DFT results

crystal, symmetry, functional, result
triclinic Ti5Nb2Mo4, P-1, r2SCAN, Im ε_inter at ħω = 0.5 eV 137; Im ε_inter at ħω = 0.75 eV 79; Im ε_inter at ħω = 1 eV 54; Im ε_inter at ħω = 1.25 eV 37; Im ε_inter at ħω = 1.5 eV 29; Im ε_inter at ħω = 2 eV 24
tetragonal Sr2IrZn3Sn4, P-4m2, r2SCAN, Im ε_inter at ħω = 0.5 eV 68; Im ε_inter at ħω = 0.75 eV 36; Im ε_inter at ħω = 1 eV 35; Im ε_inter at ħω = 1.25 eV 20; Im ε_inter at ħω = 1.5 eV 13; Im ε_inter at ħω = 2 eV 18
orthorhombic Ag5Zn3, Cmmm, r2SCAN, Im ε_inter at ħω = 3 eV 5.4; Im ε_inter at ħω = 5 eV 3.6
orthorhombic LaYMg, Cmcm, r2SCAN, Im ε_inter at ħω = 3 eV 8.4; Im ε_inter at ħω = 5 eV 3.6
cubic Sr12Au6In, Im-3, r2SCAN, Im ε_inter at ħω = 0.5 eV 69; Im ε_inter at ħω = 0.75 eV 40; Im ε_inter at ħω = 1 eV 33; Im ε_inter at ħω = 1.25 eV 15; Im ε_inter at ħω = 1.5 eV 13; Im ε_inter at ħω = 2 eV 12
dhcp Al, -, r2SCAN, Im ε_inter at ħω = 0.5 eV 99; Im ε_inter at ħω = 0.75 eV 175; Im ε_inter at ħω = 1 eV 90; Im ε_inter at ħω = 1.25 eV 69; Im ε_inter at ħω = 1.5 eV 50; Im ε_inter at ħω = 2 eV 19
hexagonal MnPtGa, P-62m, r2SCAN, Im ε_inter at ħω = 3 eV 13; Im ε_inter at ħω = 5 eV 9.0
orthorhombic Ce4O4S3, Pbam, r2SCAN, Im ε_inter at ħω = 0.5 eV 3.6; Im ε_inter at ħω = 0.75 eV 1.7; Im ε_inter at ħω = 1 eV 0.77; Im ε_inter at ħω = 1.25 eV 0.08; Im ε_inter at ħω = 1.5 eV 0.38; Im ε_inter at ħω = 2 eV 2.2
tetragonal Y2Cu3ZnGe4, P-4m2, r2SCAN, Im ε_inter at ħω = 0.5 eV 39; Im ε_inter at ħω = 0.75 eV 20; Im ε_inter at ħω = 1 eV 28; Im ε_inter at ħω = 1.25 eV 22; Im ε_inter at ħω = 1.5 eV 22; Im ε_inter at ħω = 2 eV 24
monoclinic FrPdTe, C2/m, r²SCAN+rVV10, Im ε_inter at ħω = 3 eV 3.0; Im ε_inter at ħω = 5 eV 5.0
hexagonal Ti3V2P3, P63/mcm, r2SCAN, Im ε_inter at ħω = 3 eV 12; Im ε_inter at ħω = 5 eV 10
tetragonal Ba3LaAg4, P4/mmm, r2SCAN, Im ε_inter at ħω = 0.5 eV 43; Im ε_inter at ħω = 0.75 eV 16; Im ε_inter at ħω = 1 eV 9.6; Im ε_inter at ħω = 1.25 eV 7.6; Im ε_inter at ħω = 1.5 eV 6.4; Im ε_inter at ħω = 2 eV 7.5
tetragonal Sc3Ga2Al, P4/mmm, r2SCAN, Im ε_inter at ħω = 0.5 eV 12; Im ε_inter at ħω = 0.75 eV 18; Im ε_inter at ħω = 1 eV 23; Im ε_inter at ħω = 1.25 eV 35; Im ε_inter at ħω = 1.5 eV 40; Im ε_inter at ħω = 2 eV 27
TiFePd4, Cmmm, r2SCAN, Im ε_inter at ħω = 0.5 eV 56; Im ε_inter at ħω = 0.75 eV 43; Im ε_inter at ħω = 1 eV 29; Im ε_inter at ħω = 1.25 eV 27; Im ε_inter at ħω = 1.5 eV 31; Im ε_inter at ħω = 2 eV 27
tetragonal TiNb2Rh9, P4/mmm, r2SCAN, Im ε_inter at ħω = 0.5 eV 20; Im ε_inter at ħω = 0.75 eV 31; Im ε_inter at ħω = 1 eV 54; Im ε_inter at ħω = 1.25 eV 36; Im ε_inter at ħω = 1.5 eV 40; Im ε_inter at ħω = 2 eV 43
Sr3YPd8, R3m, r2SCAN, Im ε_inter at ħω = 3 eV 11; Im ε_inter at ħω = 5 eV 5.8
hexagonal Ta2Zn3Ge, P63/mmc, r2SCAN, Im ε_inter at ħω = 3 eV 15; Im ε_inter at ħω = 5 eV 13
orthorhombic Ba3Pd4In4, Immm, r2SCAN, Im ε_inter at ħω = 0.5 eV 45; Im ε_inter at ħω = 0.75 eV 31; Im ε_inter at ħω = 1 eV 24; Im ε_inter at ħω = 1.25 eV 21; Im ε_inter at ħω = 1.5 eV 22; Im ε_inter at ħω = 2 eV 14
monoclinic Mg5InBi4, C2/m, r²SCAN+rVV10, Im ε_inter at ħω = 0.5 eV 3.6; Im ε_inter at ħω = 0.75 eV 5.1; Im ε_inter at ħω = 1 eV 8.5; Im ε_inter at ħω = 1.25 eV 9.1; Im ε_inter at ħω = 1.5 eV 12; Im ε_inter at ħω = 2 eV 26
VCoGa, P63/mmc, r2SCAN, Im ε_inter at ħω = 0.5 eV 60; Im ε_inter at ħω = 0.75 eV 72; Im ε_inter at ħω = 1 eV 56; Im ε_inter at ħω = 1.25 eV 42; Im ε_inter at ħω = 1.5 eV 37; Im ε_inter at ħω = 2 eV 21
Sc6FeSn2, P-62m, r2SCAN, Im ε_inter at ħω = 0.5 eV 43; Im ε_inter at ħω = 0.75 eV 40; Im ε_inter at ħω = 1 eV 38; Im ε_inter at ħω = 1.25 eV 28; Im ε_inter at ħω = 1.5 eV 24; Im ε_inter at ħω = 2 eV 14
Mg2Ag3Ga, Cmmm, r2SCAN, Im ε_inter at ħω = 0.5 eV 98; Im ε_inter at ħω = 0.75 eV 49; Im ε_inter at ħω = 1 eV 29; Im ε_inter at ħω = 1.25 eV 27; Im ε_inter at ħω = 1.5 eV 22; Im ε_inter at ħω = 2 eV 14
monoclinic HTeSe2, C2/m, r²SCAN+rVV10, Im ε_inter at ħω = 3 eV 8.7; Im ε_inter at ħω = 5 eV 2.4
tetragonal LaNiPdSbAs, P4/nmm, r2SCAN, Im ε_inter at ħω = 0.5 eV 73; Im ε_inter at ħω = 0.75 eV 37; Im ε_inter at ħω = 1 eV 21; Im ε_inter at ħω = 1.25 eV 14; Im ε_inter at ħω = 1.5 eV 16; Im ε_inter at ħω = 2 eV 15
orthorhombic TiTe3, Cmcm, r²SCAN+rVV10, Im ε_inter at ħω = 3 eV 17; Im ε_inter at ħω = 5 eV 5.0
tetragonal La5Pd2Ga, I4/mcm, r2SCAN, Im ε_inter at ħω = 3 eV 8.0; Im ε_inter at ħω = 5 eV 6.4
tetragonal Ba2MgZn3Sn4, P-4m2, r2SCAN, Im ε_inter at ħω = 3 eV 18; Im ε_inter at ħω = 5 eV 5.5
Hf4InGaP2, P-6m2, r2SCAN, Im ε_inter at ħω = 3 eV 15; Im ε_inter at ħω = 5 eV 9.6
trigonal MgRh3Ga2, P-3m1, r2SCAN, Im ε_inter at ħω = 3 eV 12; Im ε_inter at ħω = 5 eV 5.5
simple cubic Bi, Pm-3m, r²SCAN+rVV10, Im ε_inter at ħω = 3 eV 0.06; Im ε_inter at ħω = 5 eV 0.04
cubic Au4InSn12, Im-3, r2SCAN, Im ε_inter at ħω = 3 eV 13; Im ε_inter at ħω = 5 eV 4.1
tetragonal CaCuIn6, P4/mmm, r2SCAN, Im ε_inter at ħω = 3 eV 12; Im ε_inter at ħω = 5 eV 3.1